formula	symmetry	theory	volume of the conventional unit cell [Å³]	number of atoms in the cell
orthorhombic strontium iron arsenide (Sr₂FeAs₂)	#72	r2SCAN+rVV10	523.4	20